DFT results

crystalline Zr3Nb in contact with ZrO2, with 7 interfacial O atoms per nm²; r2SCAN with HSE06 band edges (remark: a learned potential made the glass; doubtful); hole injection barrier: 4.307 eV
RuZr in contact with Al2O3; r2SCAN with HSE06 band edges (remark: a learned potential made the glass; doubtful); hole injection barrier: 4.70 eV
Nb3Ti in contact with ZrO2; r2SCAN with HSE06 band edges (remark: a learned potential made the glass; doubtful); hole injection barrier: 4.174 eV
Ru3In in contact with SiO2; r2SCAN with HSE06 band edges (remark: a learned potential made the glass; doubtful); hole injection barrier: 5.045 eV